DFT results

We ran r²SCAN on Cs2MnTe2 [Ibam] and found that its density is 4.32 g/cm³, its energy above competing phases is -37 meV/atom and its cohesive energy is 2.96 eV/atom.
When KNi3CoO8 [R-3m] (treated as non-magnetic) is calculated with r²SCAN, the density is 3.86 g/cm³ and the cohesive energy is 4.47 eV/atom.